Simulation summary

PBEsol predicts that Zr2VCr2N5 (R3m) has a unit cell volume (hexagonal axes, Z = 3) of 292.8 Å³.
HISS predicts that Zr$_{6}$N$_{6}$Te$_{2}$S (P-31m) has a unit cell volume (Z = 1) of 237.3 Å³.
SevenNet-l3i5 (machine-learned potential) gives CaMg2Ru (Cmcm) a unit cell volume (16 atoms) of 361.0 Å³.
r2SCAN predicts that CuCoO2 (P63/mmc) has a unit cell volume of 78.16 Å³ and a number of atoms in the cell of 8.
SOGGA predicts that AgSrAs (P4/nmm) has a unit cell volume of 140.3 Å³ and a number of formula units Z of 2.
SCAN+rVV10 predicts that AlB4N3As2 (R3m) has a unit cell volume (hexagonal axes, Z = 3) of 298.7 Å³.
r2SCAN+rVV10 gives Co2SiSe3 (P21) a unit cell volume (12 atoms) of 184.2 Å³.
PBEsol gives Rb$_{2}$I$_{2}$BrCl$_{3}$ (R3m) a unit cell volume (hexagonal axes) of 805.9 Å³ and a number of atoms in the cell of 24.
GAM predicts that In3Al2P2Sb3 (R3m) has a unit cell volume (hexagonal axes) of 913.1 Å³ and a number of formula units Z of 3.
r2SCAN+rVV10 predicts that CdInBr$_{3}$ (Pnma) has a unit cell volume (Z = 4) of 600.8 Å³.
r2SCAN+U predicts that CuRuTeO$_{6}$ (C2/c) has a unit cell volume (36 atoms) of 405.7 Å³.
PBE+D3 gives Li(H2SeO3)(HSeO3) (Pc) a unit cell volume of 259.0 Å³, a number of atoms in the cell of 24 and a volume per atom of 10.79 Å³.
LDA predicts that InLaAu$_{2}$Zn$_{2}$ (C2/m) has a unit cell volume of 237.4 Å³, a number of formula units Z of 2 and a volume per atom of 19.78 Å³.
r2SCAN predicts that Ca2Zr3O8 (R-3m) has a unit cell volume (hexagonal axes) of 561.6 Å³ and a number of formula units Z of 3.
PET-OMat-S (machine-learned potential) predicts that MgB$_{6}$ (Pm-3m) has a unit cell volume of 69.36 Å³ and a number of atoms in the cell of 7.
SCAN predicts that TiNbMo$_{6}$ (P4/mmm) has a unit cell volume (Z = 1) of 126.3 Å³.